Simulation summary

monoclinic MnFeP<sub>2</sub>O<sub>6</sub> (Cm); GGA-PBE; conventional cell volume (20 atoms): 311.4 Å³
tetragonal Sr<sub>2</sub>RhO<sub>4</sub> (I4/mmm); PET-OMat-S (machine-learned potential); volume of the unit cell: 196.6 Å³; number of atoms in the cell: 14; volume per atom: 14.04 Å³